When CeCu2GeSi (I4mm, #107) is calculated with GGA-PBEsol, the unit-cell volume (Z = 2) is 162.9 Å³ and the volume per atom is 16.29 Å³.

When CN2Ta3 (Amm2, #38) is calculated with PET-OMAD-S (machine-learned potential), the unit-cell volume is 137.6 Å³ and the number of formula units Z is 2.

When BiFTe (P6_3mc, #186) is calculated with LDA, the unit-cell volume is 153.8 Å³ and the number of formula units Z is 2.

We ran HSEsol on Ag and found that its unit-cell volume (4 atoms) is 67.40 Å³.